Calculated properties

cubic BaO3Zr (at the r2SCAN geometry) was studied in r²SCAN with independent particles and HSE06's gap, at 589 nm, where its RI equals 2.08 and its birefringence equals 0.000.

Within r²SCAN, CmMnSbO (P4/nmm) is found to have a calculated smallest direct band-gap energy Eg,dir of 0.91 eV.

Within r²SCAN with HSE06 band edges, Ti on Al's site in α-AlF3 (R-3c) is found to have a no. of unpaired e⁻ (charge +1) of 0.00, a no. of unpaired e⁻ (charge 0) of 1 and a no. of unpaired e⁻ (charge -1) of 2.

orthorhombic C10H8N2O5 (Ima2) was studied in r²SCAN+rVV10, where its conduction-band effective mass equals 3.60 m₀.

Within r²SCAN, trigonal Au3CsS2 (P-3m1) is found to have a r²SCAN energy gap without spin-orbit interaction of 2.15 eV.

Within r²SCAN, monoclinic MnNi2Se4 (C2/m) is found to have a formation energy of -0.47 eV per atom.

Within r²SCAN, orthorhombic LaN3Nb2 (Immm) is found to have a nearest-neighbour Nb–N distance of 2.08 Å and a nearest-neighbour La–N distance of 2.63 Å.

Within HSE06, tetragonal Cs4CuO2RbSe (P4/mmm) (remark: doubtful) is found to have a hole effective mass (harmonic mean over directions) of 1.889 m₀.